{"formula": "Ag1 Al4 Cu3 La2", "sg": "P4̄m2", "case": "neutral lanthanum-on-copper antisite defect (LaCu) (4-fold site), periodic cell with 30 atoms", "xc": "hybrid DFT (HSE06)", "average DOS within approximately ±0.4 eV of the Fermi level [states/eV per atom]": 0.413}
{"formula": "Ag1 Au3 Zn2", "sg": "P4/mmm", "xc": "hybrid DFT (HSE06)", "average DOS within approximately ±0.4 eV of the Fermi level [states/eV per atom]": 0.219}
{"formula": "Mg1 O4 Ti2", "sg": "R3m", "case": "sulfur atom occupying an oxygen lattice site (SO) (site 4 of 4), 1 out of 16", "xc": "HSEsol", "average DOS within approximately ±0.4 eV of the Fermi level [states/eV per atom]": 0.292}
{"formula": "Ba2AgIn7", "sg": "C222", "case": "Sn substituting for In (site 1 of 5), 1 in 21", "xc": "rMS-RPBEl", "average DOS within approximately ±0.4 eV of the Fermi level [states/eV per atom]": 0.363}
{"formula": "Ag1 Pd15 Sn4", "sg": "P4/mmm", "case": "gallium atom occupying a tin lattice site (GaSn) (site 2 of 2), 1 out of 8", "xc": "r²SCAN+SOC", "average DOS within approximately ±0.4 eV of the Fermi level [states/eV per atom]": 0.639}
{"formula": "Sr2ZnGa4Ge3", "sg": "P-4m2", "case": "neutral Ge-on-Ga antisite (site 3 of 3), 30-atom cell", "xc": "DFT (r2SCAN)", "average DOS within approximately ±0.4 eV of the Fermi level [states/eV per atom]": 0.255}
{"formula": "F6 Mn1 Tc1", "sg": "Fm3̄m", "case": "AFM, alternating (111) planes", "xc": "WC", "remark": "doubtful: a missing or small moment may come from starting with too little spin, or none", "average DOS within approximately ±0.4 eV of the Fermi level [states/eV per atom]": 1.033}
{"formula": "Al1 In1 N1 Sb1", "sg": "P3m1", "case": "neutral nitrogen vacancy (VN) (next to 1 Al), periodic cell with 32 atoms", "xc": "DFT (LDA)", "average DOS within approximately ±0.4 eV of the Fermi level [states/eV per atom]": 0.222}